r2SCAN, harmonic gives orthorhombic BeClF [P2$_1$2$_1$2$_1$] a r2SCAN wavenumber of the lowest Γ-point optical phonon (negative when imaginary) of 59 cm⁻¹, a r2SCAN frequency of the highest-lying Γ phonon before the LO-TO correction of 833 cm⁻¹, a lowest cell-doubling phonon frequency (r2SCAN, negative if imaginary) of 44 cm⁻¹, a r2SCAN imaginary soft-mode frequency (most negative value, 0 if none) of 0 cm⁻¹, a maximum phonon frequency (r2SCAN) of 894 cm⁻¹ and a phonon DOS centroid (r2SCAN) of 375 cm⁻¹.

r2SCAN meta-GGA predicts that hexagonal Be$_3$Sc$_2$LiSi$_3$ [P6$_3$/mcm] has an E$_f$ of -0.38 eV/atom.

PET-MAD-S 1.6 (machine-learned potential) predicts that tetragonal silicon dioxide [I4$_1$/amd] has a direction-averaged lattice contribution to the thermal conductivity at 300 K of 77.92 W/(m K), a κ$_{lat}$ ⊥ c at 300 K of 79.05 W/(m K), a κ$_L$,c(300 K) of 75.66 W/(m K) and a directionally averaged lattice thermal conductivity at 300 K without isotope scattering of 78.82 W/(m K). In the lab, SiO2 (amorphous, fused quartz glass) shows a thermal conductivity of 1.4 W/(m K). In the lab, SiO2 (low quartz, P3121) shows a thermal conductivity of 6.2 W/(m K) (single crystal, in the basal plane, 298 K). In the lab, SiO2 (α-quartz, P3121) shows a thermal conductivity of 8.8 W/(m K) (single crystal, along c, 350 K).

r2SCAN meta-GGA predicts that trigonal Be$_2$TiSi$_2$ [P-3m1] has a density ρ of 3.03 g/cm3, a cohesion energy of 4.45 eV/atom and a D(E$_F$) of 0.238 per eV per atom.

r2SCAN+rVV10 predicts that monoclinic Si$_3$O$_7$H$_2$ [C2] has a volume of 11.5 Å^3/atom.

HSE06 hybrid DFT gives monoclinic TaHfYO$_6$ [C2/c] an E$_f$ of -3.44 eV/atom.

r2SCAN+rVV10 gives cubic PbPd$_2$Ac [Fm-3m] a density ρ of 11.58 g/cm3, a signed distance to the hull of all other phases (positive above) of 160 meV atom⁻¹, a cohesion energy of 4.56 eV/atom and a D(E$_F$) of 0.85 per eV per atom.

r2SCAN meta-GGA predicts that monoclinic Ir$_{15}$Mo$_3$Li$_2$ [P2/m] has an E$_f$ of -0.26 eV/atom.

WC gives rhombohedral YLiSe$_2$ [R-3m] a hole effective mass m$_h$* harmonically averaged over directions of 0.600 m₀.

rev-vdW-DF2 gives tetragonal NbHf$_2$C$_2$N [I4mm] (remark: doubtful: it includes the strain energy of another functional's geometry) an E$_f$ of -1.29 eV/atom.

r2SCAN+U predicts that triclinic VFe$_3$O$_6$ [P1] (remark: the magnetic order is undecided) has a saturation magnetization of 0.00 T and a min(E$_{non}$-FM) − E$_{FM}$ of -188 meV per magnetic atom.

r2SCAN+rVV10 gives tetragonal Ga$_3$PtBa [I4mm] an E$_f$ of -0.71 eV/atom.

HSE06 hybrid DFT gives trigonal RhSeCl [P3m1] a calculated E$_g$ (direct) of 2.40 eV.

r2SCAN+rVV10 gives tetragonal Os$_2$Ba$_3$O$_7$ [I4/mmm] a density ρ of 8.73 g/cm3, a signed distance to the hull of all other phases (positive above) of 61 meV atom⁻¹, a cohesion energy of 5.82 eV/atom and a D(E$_F$) of 0.20 per eV per atom.

r2SCAN+D4 predicts that hexagonal NbSeBr$_3$ [P6$_3$/m] has an E$_f$ of -0.81 eV/atom.

r2SCAN+U+rVV10 predicts that cubic InMnCl$_3$ [Pm-3m] has an E$_f$ of -1.35 eV/atom.